DFT results

We ran r2SCAN with HSE06 band edges on the TaSi2/Si (100) interface, with Sr segregated at the interface (remark: this method failed its lab check) and found that its n-SBH is 0.21 eV and its p-SBH is 0.91 eV.

When the Ta2Ni/O-terminated diamond (111) interface is calculated with r2SCAN with HSE06 band edges (remark: this method failed its lab check), the n-SBH is 3.28 eV and the p-SBH is 2.01 eV.

When the cubic NiAl (110)/tetragonal PrSF (001) interface is calculated with r2SCAN+rVV10 with HSE06 band edges (remark: this method failed a lab check: a barrier's change between two metals on one substrate; 4f levels left out), the n-SBH is -0.16 eV and the p-SBH is 2.24 eV.

When P63/mmc Pt2B(10-10) on Fm-3m Rb2SnCl6(111) is calculated with r2SCAN+rVV10 with HSE06 band edges (remark: this method failed a lab check: a barrier's change between two metals on one substrate), the n-SBH is 0.75 eV and the p-SBH is 3.02 eV.

When the Cu/GaP (110) interface is calculated with r2SCAN with HSE06 band edges (remark: this method failed a lab check: a barrier's change between two contacts on one III–V crystal; this method failed a lab check: a barrier's change between two nitrides or other such compounds on Si or Ge), the n-SBH is 1.23 eV and the p-SBH is 1.00 eV. In the lab, Cu on GaP shows a Schottky barrier for electrons of 1.2 eV (300 K, n-type; average where reported values spread).

When the tetragonal NbP (103)/thortveitite-type In2Si2O7 (110) interface is calculated with r2SCAN+rVV10 with HSE06 band edges (remark: this method failed a lab check: a barrier's change between two metals on one substrate), the n-SBH is 0.80 eV and the p-SBH is 3.98 eV.

We ran r2SCAN with HSE06 band edges on TiAl on BP(001) (remark: this method failed a lab check: a barrier's change between two contacts on one III–V crystal; this method failed a lab check: a barrier's change between two nitrides or other such compounds on Si or Ge) and found that its n-SBH is 0.91 eV and its p-SBH is 1.04 eV.

When C2/m CuAl(001) on P43212 Cu2S(101) is calculated with r2SCAN+rVV10 with HSE06 band edges (remark: this method failed a lab check: a barrier's change between two metals on one substrate), the n-SBH is 0.59 eV and the p-SBH is 0.73 eV.

We ran r2SCAN+rVV10 with HSE06 band edges on the TiSe2–ML MoTe2 interface (remark: this method failed a lab check: a barrier's change between two contacts, against spectra) and found that its n-SBH is 1.365 eV and its p-SBH is 0.011 eV.

We ran r2SCAN with HSE06 band edges on ScNi2 on AlN(10-10) (remark: this method failed its lab check) and found that its n-SBH is 2.49 eV and its p-SBH is 3.12 eV.

We ran r2SCAN+rVV10 with HSE06 band edges on the cubic MgAg (100)/sulvanite-type Cu3TaTe4 (100) interface (remark: this method failed a lab check: a barrier's change between two metals on one substrate) and found that its n-SBH is 0.51 eV and its p-SBH is 1.13 eV.

We ran r2SCAN+rVV10 with HSE06 band edges on monolayer GaTe on Cd(0001) (remark: this method failed a lab check: a barrier's change between two contacts, against spectra) and found that its n-SBH is 0.329 eV and its p-SBH is 1.794 eV.

We ran r2SCAN+rVV10 with HSE06 band edges on Cu (001) on top of Li3PO4 (110) and found that its n-SBH is 4.26 eV.

We ran r2SCAN+rVV10 with HSE06 band edges on the B2 SmRh (110)/cubic BeS (110) interface (remark: this method failed a lab check: a barrier's change between two metals on one substrate; 4f levels left out) and found that its n-SBH is 0.97 eV and its p-SBH is 3.10 eV.

We ran r2SCAN with HSE06 band edges on the Ni3Si/Si (111) interface, with B segregated at the interface (remark: this method failed its lab check) and found that its n-SBH is 0.68 eV and its p-SBH is 0.44 eV.

We ran r2SCAN with HSE06 band edges on the Fe2P/β-Ga2O3 (100) interface (remark: this method failed its lab check) and found that its n-SBH is 1.25 eV and its p-SBH is 2.94 eV.

We ran r2SCAN+rVV10 with HSE06 band edges on the RhTe2–ML h-BN interface and found that its n-SBH is 3.919 eV and its p-SBH is 1.702 eV.

We ran r2SCAN with HSE06 band edges on Mo2C on ZnSe(001) (remark: this method failed a lab check: a barrier's change between two contacts on one III–V crystal; this method failed a lab check: a barrier's change between two nitrides or other such compounds on Si or Ge) and found that its n-SBH is 1.42 eV and its p-SBH is 0.87 eV.

We ran r2SCAN+rVV10 with HSE06 band edges on the cubic TiC (100)/orthorhombic BaZnF4 (010) interface (remark: this method failed a lab check: a barrier's change between two metals on one substrate) and found that its n-SBH is 1.78 eV and its p-SBH is 5.39 eV.

We ran r2SCAN+rVV10 with HSE06 band edges on the tetragonal CoPt (001)/cubic InAs (100) interface (remark: this method failed a lab check: a barrier's change between two metals on one substrate) and found that its n-SBH is -0.03 eV and its p-SBH is 0.32 eV.

When Pm-3m LaMg(100) on P42/mnm TiO2(100) is calculated with r2SCAN+rVV10 with HSE06 band edges (remark: this method failed a lab check: a barrier's change between two metals on one substrate), the n-SBH is 0.463 eV and the p-SBH is 2.91 eV.

We ran r2SCAN+rVV10 with HSE06 band edges on Pd(111) on ThO2(111) (fluorite structure) and found that its n-SBH is 3.20 eV.

We ran r2SCAN with HSE06 band edges on the Pd/ZnSe (110) interface (remark: this method failed a lab check: a barrier's change between two contacts on one III–V crystal; this method failed a lab check: a barrier's change between two nitrides or other such compounds on Si or Ge) and found that its n-SBH is 1.07 eV and its p-SBH is 1.22 eV. When Pd on ZnSe is measured, the Schottky barrier for electrons is 1.3 eV (film, MBE layer, MSM photodetector contact).

We ran r2SCAN+rVV10 with HSE06 band edges on the fcc Cu (100)/rhombohedral Ba2NF (10-14) interface (remark: this method failed a lab check: a barrier's change between two metals on one substrate) and found that its n-SBH is 0.809 eV and its p-SBH is 1.03 eV.